{"compound": "KRb5Cu2Br4", "space_group": "C2/m", "method": "DFT-HSE06", "cell volume V [Å³]": 1032, "number of formula units Z": 2, "volume per atom [Å³]": 43.00}
{"compound": "Li3FeMoO5", "space_group": "P1", "method": "DFT-r2SCAN", "unit-cell volume (30 atoms) [Å³]": 263.7}
{"compound": "Sc6Zn4CdSi", "space_group": "Cmmm", "method": "DFT-PBEsol", "conventional cell volume (24 atoms) [Å³]": 439.2}
{"compound": "V2SiC", "space_group": "P4/mmm", "method": "PET-OMAD-S (machine-learned potential)", "conventional cell volume [Å³]": 45.78, "number of atoms in the cell": 4, "volume per atom [Å³]": 11.44}
{"compound": "Na2CoAlO4", "space_group": "R-3m", "method": "DFT-r2SCAN", "unit cell volume (hexagonal axes) [Å³]": 223.9, "number of atoms in the cell": 24}
{"compound": "PbSnSeS", "space_group": "Pmm2", "method": "PET-OMat-S (machine-learned potential)", "unit cell volume (8 atoms) [Å³]": 222.6}
{"compound": "GeTi3O8", "space_group": "P312", "method": "PET-OMat-S+D3(BJ) (machine-learned potential)", "unit cell volume [Å³]": 530.8, "number of atoms in the cell": 24}
{"compound": "CsTl3Bi2", "space_group": "C2/m", "method": "r2SCAN+rVV10", "cell volume (Z = 4) [Å³]": 866.2, "volume per atom [Å³]": 36.09}
{"compound": "W7Re", "space_group": "C2/m", "method": "DFT-r2SCAN", "unit cell volume [Å³]": 252.3, "number of atoms in the cell": 16}
{"compound": "Fe2Pt2PdNi2", "space_group": "C2/m", "method": "DFT-r2SCAN", "conventional cell volume (Z = 2) [Å³]": 184.2}
{"compound": "LuCuO3", "space_group": "Pnma", "method": "MACE-MPA-0 (machine-learned potential)", "unit cell volume (20 atoms) [Å³]": 221.0, "volume per atom [Å³]": 11.05}
{"compound": "Tl2MoSe4", "space_group": "C2", "method": "DFT-r2SCAN", "unit-cell volume [Å³]": 3054, "number of atoms in the cell": 112}